{"compound": "ordered CdSe0.25S0.5Te0.25", "space_group": "Pm, No. 6", "method": "DFT (r2SCAN)", "volume of the conventional unit cell (8 atoms) [Å³]": 228.0}
{"compound": "B2 TiOs", "method": "PET-OMAD-S (machine-learned potential)", "unit cell volume (2 atoms) [Å³]": 28.67}
{"compound": "ordered NaI0.75Br0.25", "space_group": "Pm-3m, No. 221", "method": "PET-OMAD-S (machine-learned potential)", "unit cell volume (8 atoms) [Å³]": 250.7}
{"compound": "SrLaCuN2", "space_group": "I4_1/amd, No. 141", "method": "DFT (r2SCAN)", "volume of the unit cell (Z = 8) [Å³]": 713.6}
{"compound": "Sc2As", "space_group": "I4/mmm, No. 139", "method": "DFT-PBE", "unit cell volume [Å³]": 240.1, "number of formula units Z": 4}
{"compound": "AgAuSb", "space_group": "P4/nmm, No. 129", "method": "DFT-PBEsol", "unit cell volume (Z = 2) [Å³]": 123.8, "volume per atom [Å³]": 20.64}
{"compound": "aluminium antimonide (AlSb)", "space_group": "F-43m, No. 216", "method": "PET-OMat-S (machine-learned potential)", "conventional cell volume (8 atoms) [Å³]": 241.8}
{"compound": "In2PAs", "space_group": "P3m1, No. 156", "method": "GFN1-xTB (tight binding)", "unit cell volume [Å³]": 109.0, "number of formula units Z": 1, "volume per atom [Å³]": 27.24}
{"compound": "ordered CdS0.25Se0.75", "space_group": "Pm, No. 6", "method": "DFT (r2SCAN)", "unit cell volume [Å³]": 223.7, "number of atoms in the cell": 8, "volume per atom [Å³]": 27.96}
{"compound": "NbRuIrCo", "space_group": "Pmmm, No. 47", "method": "DFT (r2SCAN)", "volume of the conventional unit cell (Z = 1) [Å³]": 55.01, "volume per atom [Å³]": 13.75}
{"compound": "La2Au3As3", "space_group": "P6_3/mcm, No. 193", "method": "r²SCAN+rVV10", "unit cell volume [Å³]": 407.8, "number of atoms in the cell": 16, "volume per atom [Å³]": 25.49}
{"compound": "Cu2HN", "space_group": "R3m, No. 160", "method": "DFT-PBE", "volume of the unit cell (hexagonal axes, Z = 3) [Å³]": 120.4}